DFT results

PET-MAD-S 1.6 (machine-learned potential) run on indium gallium telluride (InGaTe₃) [R32, no. 155] finished: unit-cell volume (hexagonal axes) = 908.7 Å³, number of atoms in the cell = 30
SevenNet-l3i5 (machine-learned potential) run on AgSbO₃ [R3̄c, no. 167] finished: unit-cell volume (hexagonal axes, 30 atoms) = 371.4 Å³